DFT results

r2SCAN gives Rb2KYbF6 in P21/c a formation energy of -3.5 eV per atom.
r2SCAN gives orthorhombic europium trifluoride a mean phonon frequency (Eu) of 144 cm-1 and a mean phonon frequency (F) of 282 cm-1.
r2SCAN+rVV10 gives the ZnSe (110) (F-43m)/BaTiO3 (11-20) (R3m) interface a work of separation of 1.04 J/m², a shortest distance across of 2.01 Å and an interface dipole of 1.86 eV.
r2SCAN predicts that ScHfCoCu in F-43m, no. 216 (remark: metallic, and in good metals electrons carry most of the heat) has a bulk over shear modulus of 2.13, a longitudinal sound speed of 4.72 km/s, a transverse sound speed of 2.53 km/s, a mean sound speed of 2.83 km/s, a Debye temperature of 333 K and a minimum lattice thermal conductivity of 0.85 W/(m K).